Simulation summary

r2SCAN run on Y2Pd3ZnAl4 [P-4m2] finished: principal EFG component V_zz at the Y site = 4.12 ×10²¹ V/m², EFG asymmetry (Y) = 0.20, principal EFG component V_zz at the Zn site = -1.91 ×10²¹ V/m², EFG asymmetry (Zn) = 0.00, magnitude of the Zn quadrupole coupling constant = 5.62 MHz, highest-frequency Zn NQR line = 1.69 MHz
r2SCAN run on BaMg3Cu [Pm-3m, No. 221] finished: principal EFG component V_zz at the Ba site = 0.00 ×10²¹ V/m², principal EFG component V_zz at the Mg site = -2.88 ×10²¹ V/m², EFG asymmetry (Mg) = 0.00, magnitude of the Mg quadrupole coupling constant = 13.9 MHz, highest-frequency Mg NQR line = 4.16 MHz, principal EFG component V_zz at the Cu site = 0.00 ×10²¹ V/m²
r2SCAN run on Cu2AlSe3 [Cc, No. 9] finished: principal EFG component V_zz at the Al site = -0.81 ×10²¹ V/m², EFG asymmetry (Al) = 0.84, magnitude of the Al quadrupole coupling constant = 2.88 MHz, highest-frequency Al NQR line = 0.781 MHz
r2SCAN run on CeAuGe [P63mc, No. 186] finished: principal EFG component V_zz at the Ge site = -3.88 ×10²¹ V/m², EFG asymmetry (Ge) = 0.01, magnitude of the Ge quadrupole coupling constant = 18.4 MHz, highest-frequency Ge NQR line = 3.06 MHz
r²SCAN+rVV10 run on Cs2ZrI2Br4 [I4/mmm, No. 139] finished: principal EFG component V_zz at the Br site = 10.8 ×10²¹ V/m², EFG asymmetry (Br) = 0.06, magnitude of the Br quadrupole coupling constant = 80.4 MHz, highest-frequency Br NQR line = 40.2 MHz
r2SCAN run on ZnAuF5 [P-1] finished: principal EFG component V_zz at the Zn site = -7.90 ×10²¹ V/m², EFG asymmetry (Zn) = 0.21, magnitude of the Zn quadrupole coupling constant = 23.3 MHz, highest-frequency Zn NQR line = 6.93 MHz
r2SCAN run on Ba2Ag4Sn5 [Immm, No. 71] finished: principal EFG component V_zz at the Ba site = 3.87 ×10²¹ V/m², EFG asymmetry (Ba) = 0.12, magnitude of the Ba quadrupole coupling constant = 22.1 MHz, highest-frequency Ba NQR line = 11.1 MHz, principal EFG component V_zz at the Ag site = -5.27 ×10²¹ V/m², EFG asymmetry (Ag) = 0.14
r2SCAN run on Tb2ZrS5 [Pnma, No. 62] finished: principal EFG component V_zz at the Zr site = -4.44 ×10²¹ V/m², EFG asymmetry (Zr) = 0.97, magnitude of the Zr quadrupole coupling constant = 18.9 MHz, highest-frequency Zr NQR line = 5.03 MHz
r2SCAN run on ScMgAu2Zn2 [P-3m1] finished: principal EFG component V_zz at the Sc site = -1.54 ×10²¹ V/m², EFG asymmetry (Sc) = 0.00, magnitude of the Sc quadrupole coupling constant = 8.19 MHz, highest-frequency Sc NQR line = 1.75 MHz, principal EFG component V_zz at the Mg site = -0.77 ×10²¹ V/m², EFG asymmetry (Mg) = 0.00
r2SCAN run on BaAgAuZn [R3m] finished: principal EFG component V_zz at the Ba site = -9.75 ×10²¹ V/m², EFG asymmetry (Ba) = 0.00, magnitude of the Ba quadrupole coupling constant = 55.7 MHz, highest-frequency Ba NQR line = 27.8 MHz, principal EFG component V_zz at the Ag site = 11.3 ×10²¹ V/m², EFG asymmetry (Ag) = 0.00
r²SCAN+rVV10 run on CsK2TaTe4 [I-42m, No. 121] finished: principal EFG component V_zz at the Te site = 3.17 ×10²¹ V/m², EFG asymmetry (Te) = 0.07
r²SCAN+U+rVV10 run on Rb2FeCl4 [I4/mmm, No. 139] finished: principal EFG component V_zz at the Rb site = -1.00 ×10²¹ V/m², EFG asymmetry (Rb) = 0.00, magnitude of the Rb quadrupole coupling constant = 3.23 MHz, highest-frequency Rb NQR line = 1.61 MHz, principal EFG component V_zz at the Fe site = 18.1 ×10²¹ V/m², EFG asymmetry (Fe) = 0.00
r2SCAN run on Y5CoIn2 [Pbam] finished: principal EFG component V_zz at the Co site = 3.23 ×10²¹ V/m², EFG asymmetry (Co) = 0.34, magnitude of the Co quadrupole coupling constant = 32.8 MHz, highest-frequency Co NQR line = 6.94 MHz, principal EFG component V_zz at the In site = 11.3 ×10²¹ V/m², EFG asymmetry (In) = 0.04
r²SCAN+rVV10 run on (C12H14N2)Br2 [P-1, No. 2] finished: principal EFG component V_zz at the N site = -2.43 ×10²¹ V/m², EFG asymmetry (N) = 0.20, magnitude of the N quadrupole coupling constant = 1.20 MHz, highest-frequency N NQR line = 0.962 MHz, principal EFG component V_zz at the Br site = -1.49 ×10²¹ V/m², EFG asymmetry (Br) = 0.76
r2SCAN run on Fe3Si (triiron silicide) [Pm-3n, No. 223] finished: principal EFG component V_zz at the Fe site = -6.49 ×10²¹ V/m², EFG asymmetry (Fe) = 0.00, principal EFG component V_zz at the Si site = 0.00 ×10²¹ V/m²
r2SCAN run on NbPt7 [C2/m] finished: principal EFG component V_zz at the Nb site = 2.03 ×10²¹ V/m², EFG asymmetry (Nb) = 0.66, magnitude of the Nb quadrupole coupling constant = 15.7 MHz, highest-frequency Nb NQR line = 2.52 MHz
r2SCAN run on CsY(CO3)2 [C2/c] finished: principal EFG component V_zz at the Cs site = -3.98 ×10²¹ V/m², EFG asymmetry (Cs) = 0.42, magnitude of the Cs quadrupole coupling constant = 0.330 MHz, highest-frequency Cs NQR line = 0.069 MHz, principal EFG component V_zz at the Y site = -7.57 ×10²¹ V/m², EFG asymmetry (Y) = 0.44
r²SCAN+rVV10 run on Ca2MgSb2 [P21/c] finished: principal EFG component V_zz at the Mg site = 0.95 ×10²¹ V/m², EFG asymmetry (Mg) = 0.58, magnitude of the Mg quadrupole coupling constant = 4.56 MHz, highest-frequency Mg NQR line = 1.29 MHz
r2SCAN run on Zr3C [R-3m, No. 166] finished: principal EFG component V_zz at the C site = 0.21 ×10²¹ V/m², EFG asymmetry (C) = 0.00
r2SCAN run on Ba4N12Te [R-3, No. 148] finished: principal EFG component V_zz at the Te site = 6.02 ×10²¹ V/m², EFG asymmetry (Te) = 0.00
r²SCAN+rVV10 run on C22H34Al2N2 [P-1, No. 2] finished: principal EFG component V_zz at the N site = -5.46 ×10²¹ V/m², EFG asymmetry (N) = 0.18, magnitude of the N quadrupole coupling constant = 2.70 MHz, highest-frequency N NQR line = 2.14 MHz, principal EFG component V_zz at the Al site = 6.30 ×10²¹ V/m², EFG asymmetry (Al) = 0.08
r2SCAN run on TaPd6Cu5 [Cmmm, No. 65] finished: principal EFG component V_zz at the Ta site = -4.81 ×10²¹ V/m², EFG asymmetry (Ta) = 0.74, magnitude of the Ta quadrupole coupling constant = 368 MHz, highest-frequency Ta NQR line = 74.3 MHz
r2SCAN run on Fe6CoGe [R-3m, No. 166] finished: principal EFG component V_zz at the Co site = -0.11 ×10²¹ V/m², EFG asymmetry (Co) = 0.00, magnitude of the Co quadrupole coupling constant = 1.14 MHz, highest-frequency Co NQR line = 0.245 MHz, principal EFG component V_zz at the Ge site = 0.90 ×10²¹ V/m², EFG asymmetry (Ge) = 0.00
r2SCAN run on Zn4Se3S [P-43m] finished: principal EFG component V_zz at the Zn site = -0.44 ×10²¹ V/m², EFG asymmetry (Zn) = 0.00, magnitude of the Zn quadrupole coupling constant = 1.29 MHz, highest-frequency Zn NQR line = 0.387 MHz, principal EFG component V_zz at the Se site = -3.06 ×10²¹ V/m², EFG asymmetry (Se) = 0.00